Q: What does DFT-r2SCAN give for orthorhombic Au5Mg6Ni [Cmmm] (remark: metallic, and in good metals electrons carry most of the heat)?
A: The bulk-to-shear modulus ratio is 2.92, the P-wave velocity VP is 3.72 km s⁻¹, the shear wave velocity is 1.80 km s⁻¹, the vm is 2.02 km s⁻¹, the Debye characteristic temperature is 235 K and the minimal lattice thermal conductivity (k_min) is 0.62 W/(m K).

Task: estimate the DFT-r2SCAN result for tetragonal BiGe2La5 [I4/mcm] (remark: metallic, and in good metals electrons carry most of the heat).
Answer: bulk-to-shear modulus ratio 1.83, P-wave velocity VP 3.49 km s⁻¹, shear wave velocity 1.96 km s⁻¹, vm 2.18 km s⁻¹, Debye characteristic temperature 205 K and minimal lattice thermal conductivity (k_min) 0.41 W/(m K)

Q: What does r²SCAN+rVV10 give for tetragonal ordered Ba0.25Sr0.75S [P4/mmm]?
A: The bulk-to-shear modulus ratio is 1.59, the P-wave velocity VP is 4.99 km s⁻¹, the shear wave velocity is 2.92 km s⁻¹, the vm is 3.24 km s⁻¹, the Debye characteristic temperature is 315 K and the minimal lattice thermal conductivity (k_min) is 0.64 W/(m K).

Q: What does DFT-r2SCAN give for ZnMoN2 [P63mc]?
A: The bulk-to-shear modulus ratio is 2.04, the P-wave velocity VP is 7.51 km s⁻¹, the shear wave velocity is 4.09 km s⁻¹, the vm is 4.56 km s⁻¹, the Debye characteristic temperature is 620 K and the minimal lattice thermal conductivity (k_min) is 1.8 W/(m K).